- Cs3F5 [Fdd2]: DFT-r2SCAN net magnetic moment μ 0.00 μB per atom
- AlZnZr2 [Pmmm]: DFT-r2SCAN formation enthalpy -0.39 eV/atom
- C10H28Cl4P4Si [P-1]: r2SCAN+rVV10 electron m* at 3° relative to [111] 0.99 m₀, electron m* at 12° relative to [1−11] 1.4 m₀, electron m* at 17° relative to [10−1] 6.8 m₀
- Al4RhIr2Ti [R-3m], Ga atom occupying an Al lattice site (Ga_Al) (8-fold site), 1 in 16: DFT-HSE06 (remark: not the ground state; doubtful: the cells may be in different spin or electronic states, so their differences needn't come from the stated change) DOS near EF (about ±0.4 eV) 0.228 states/eV per atom, spin polarization near the Fermi level 32.64 %, M_tot per cell 6.601 μ_B, largest atomic spin magnetic moment 1.286 μ_B
- NbInBiO6 [P4_2nm]: DFT-r2SCAN real dielectric function ε1(633 nm) 6.4, Im(ε) at 633 nm 2.7
- (NH3OH)N5·2H2O [P21/c]: BSE on r2SCAN N K-edge XLD 16.42 Mb, energy of the first N K-edge peak below the conduction band minimum (BSE) 4.7 eV
- AuPdCa2 [P4/mmm]: DFT-r2SCAN ρλ along the worst axis 16.0 ×10⁻¹⁶ Ω m²
- Zn2TaN3 [Cmc21], at 600 K: DFT-r2SCAN 3rd-order/2nd-order force ratio in percent for thermal displacements with classical statistics 22, 4ph percentage of the scattering rate of heat-carrying modes 13, 100 × κC/(κP + κC) 3
- A-site-ordered spinel Cr4InCuSe8, at 300 K: DFT-r2SCAN median MFP of heat-carrying phonons 85 nm, median phonon group velocity (heat-carrying modes) 2.3 km s⁻¹, κ-weighted median phonon relaxation time 32 ps
- NpH2 (neptunium dihydride) [Fm-3m], (111) slab, H termination above Np: DFT-r2SCAN mean tensile surface stress (τ11 + τ22)/2 0.2 N/m
- Mg4Y3S8 [C2/m]: DFT-r2SCAN (remark: metallic, and in good metals electrons carry most of the heat) B/G 1.65, speed of sound (longitudinal) 6.48 km s⁻¹, S-wave velocity VS 3.75 km s⁻¹, average sound speed v_avg 4.17 km s⁻¹, θ_Debye 451 K, κ_min 1.0 W/(m·K)
- Fe2ZnCuBa2F14 [C2/c]: r2SCAN+U depth of the opposite-spin VBM below the overall VBM 0.60 eV, spin splitting between the conduction band edges 0.11 eV
- BiInAu3 [P2_1/m]: DFT-r2SCAN hyperbolic bandwidth 0.00 eV, mean interband ε″ (800–2500 nm) 59
- Ca3C3Se [P3m1]: DFT-r2SCAN mean Bader charge on calcium atoms 1.48 e, mean Bader charge on carbon atoms -0.97 e, mean Bader charge on selenium atoms -1.52 e
- SrAuIn [Pnma]: DFT-r2SCAN compression modulus 55 GPa
- Ru6NiV5 [Immm]: DFT-r2SCAN ωp 3.17 eV, root mean square (RMS) electron velocity on the Fermi surface 2.54 ×10⁵ m/s, ρ0λ product 14.4 ×10⁻¹⁶ Ω m², lowest plasma frequency ωp 2.90 eV, largest principal plasma frequency 3.31 eV, ρ0λ along the best axis 12.8 ×10⁻¹⁶ Ω m²
- C30H16Cl2CuN4O4 [P-1]: r2SCAN+rVV10 mean atoms-in-molecules (AIM) basin volume for N 11.8 Å³, mean atoms-in-molecules (AIM) basin volume for H 6.2 Å³, mean atoms-in-molecules (AIM) basin volume for Cu 11.0 Å³, mean atoms-in-molecules (AIM) basin volume for C 9.4 Å³, mean atoms-in-molecules (AIM) basin volume for O 17.8 Å³, mean atoms-in-molecules (AIM) basin volume for Cl 31.9 Å³
- IrSiTe [P21/c]: DFT-r2SCAN lowest optical-branch frequency at the BZ center (negative for an imaginary mode) 93.17 cm-1, average κL at 300 K 27.04 W/(m·K), κl,avg (300 K, no isotope scattering) 28.12 W/(m·K)
- LuNa3F6 [R3]: DFT-r2SCAN elastic shear modulus 21 GPa, modulus of elasticity in tension 54 GPa
- SrK2B3CN2 [C2]: r2SCAN+rVV10 compression modulus 42 GPa
- K4WO5 [P-1]: DFT-r2SCAN conduction-band effective mass 1.00 m₀
- C5H11NO2S [C2/c]: r2SCAN+rVV10 splitting of the top two valence bands 0.00 eV
- α-tellurium(IV) oxide [P4_12_12], N atom occupying an O lattice site (N_O): DFT-HSE06 (3+/2+) charge transition level above the VBM 1.16 eV, (3+/2+) charge transition level below the CBM 3.00 eV
- TaMoN (001)/copper (111) interface, fit 2: r2SCAN+rVV10 work of separation 2.10 J m-2, shortest nearest-neighbour distance across the interface 2.09 Å, CPD -2.01 eV
- TaYGe [P4/nmm]: BEEF-vdW average volume per atom 21.2 Å³ per atom
- In4Ga2AlP7 [R3m], +1% uniaxial strain along [1-100]: GFN1-xTB (tight binding) average volume per atom 24.4 Å³ per atom
- Al2Zn2ScLa [P-3m1]: DFT-r2SCAN ωp 3.79 eV, root mean square (RMS) electron velocity on the Fermi surface 4.68 ×10⁵ m/s, ρ0λ product 17.2 ×10⁻¹⁶ Ω m², lowest plasma frequency ωp 2.31 eV, largest principal plasma frequency 4.35 eV, ρ0λ along the best axis 13.7 ×10⁻¹⁶ Ω m²
- Sr4GeBr4 [C2/m]: DFT-r2SCAN calculated E_gap 0.72 eV
- Sr3LaAl8 [R3m]: DFT-r2SCAN hyperbolic bandwidth 0.00 eV, mean interband ε″ (800–2500 nm) 43
- Zn4Ni5Mn [P4/mmm]: DFT-r2SCAN mean Bader charge on manganese atoms 0.61 e, mean Bader charge on nickel atoms -0.30 e, mean Bader charge on zinc atoms 0.22 e
- SnIr5Sc6 [Immm]: DFT-r2SCAN reflectivity at 450 nm 31 %, reflectivity at 550 nm 42 %, reflectivity at 633 nm 56 %, reflectivity at 650 nm 59 %
- In2SbSe [P4/mmm]: r2SCAN+rVV10 spin polarization of the current (negative for minority spin) 0.00 %, √⟨v_F²⟩ 10.66 10⁵ m/s, smallest principal plasma frequency 5.78 eV, ρλ product 16.0 10⁻¹⁶ Ω m², product of bulk resistivity and mean free path along the most favourable axis 15.5 10⁻¹⁶ Ω m², highest ρλ among the transport axes 17.1 10⁻¹⁶ Ω m²